DFT results

r²SCAN gives ErPtSi (space group Pnma) a permittivity at 633 nm (ε1) of 2.2 and a permittivity at 633 nm (ε2) of 14.
r2SCAN + SOC predicts that Ti3VPt12 (space group P4/mmm) has a magnetic anisotropy constant of 0.0099 MJ/m³, a magnetic anisotropy energy of 0.015 meV per magnetic atom and a spin magnetisation of 0.09 T.
HSE06 + SOC predicts that electrons in Li₃LaBi₂ (space group P3̄m1) has a highest power factor over relaxation time (300 K) of 8.5 ×10¹⁰ W/(m K² s), a highest power factor over relaxation time (600 K) of 28 ×10¹⁰ W/(m K² s) and a highest power factor over relaxation time (900 K) of 49 ×10¹⁰ W/(m K² s).
r²SCAN predicts that Cs₂Pd₃(P₂O₇)₂ (space group Cmc2₁) has an electron density of states mass of 9.5 m_e, an effective density of conduction states at 300 K of 7.3e+20 per cm³, a distance to the next conduction band of 0.00 eV, a hole mass of 11 m_e, a hole density of states mass of 8.8 m_e and an effective density of valence states at 300 K of 6.6e+20 per cm³.
r²SCAN predicts that RuB (space group P-6m2) has a field gradient Vzz (Ru) of -7.42 ×10²¹ V/m², a field gradient's asymmetry (Ru) of 0.00, a quadrupole coupling size (Ru) of 82.5 MHz, a highest NQR line (Ru) of 24.8 MHz, a field gradient Vzz (B) of -0.21 ×10²¹ V/m² and a field gradient's asymmetry (B) of 0.00.
r2SCAN+rVV10 with HSE06 band edges predicts that the Hᵢ defect in Ag₂Al₂TeSe₃ (space group C2) has a transition level above valence band (+1/-1) of 1.15 eV and a transition level below conduction band (+1/-1) of 1.05 eV.
r²SCAN predicts that the (Hᵢ + v_Hf) complex in o-HfO₂ (space group Pca2₁) (remark: v_Hf–H_i(-5) may not be converged) has a transition level above valence band (-3/-5) of 4.36 eV.
r²SCAN gives UBC (space group Cmcm) a shear modulus of 142 GPa and a Young's modulus of 340 GPa.